Simulation summary

Task: estimate the r2SCAN meta-GGA result for Zn$_{2}$Cu$_{6}$Si (C2/m).
Answer: Cu 3d contribution to N(E$_{F}$) in states per eV per Cu atom 0.081, Zn 3d contribution to N(E$_{F}$) in states per eV per Zn atom 0.008 and Si 3p contribution to N(E$_{F}$) in states per eV per Si atom 0.46

Q: What does MS2 give for PbRhNb (F-43m)?
A: The atomic volume is 20.0 A^3/atom.

Task: estimate the r²SCAN+rVV10 result for Ba4Pt (P2/m).
Answer: single-crystal elastic constant C11 22.7 GPa, single-crystal elastic constant C12 6.9 GPa, single-crystal elastic constant C13 3.0 GPa, single-crystal elastic constant C22 28.1 GPa, single-crystal elastic constant C23 9.3 GPa and single-crystal elastic constant C33 19.6 GPa

Task: estimate the r2SCAN meta-GGA result for Zn$_{2}$SeO$_{7}$Te (P2$_{1}$) (remark: signs depend on the cell's orientation).
Answer: piezoelectric polarisation per unit strain, e$_{34}$ -0.01 C/m2 and piezoelectric polarisation per unit strain, e$_{36}$ -0.04 C/m2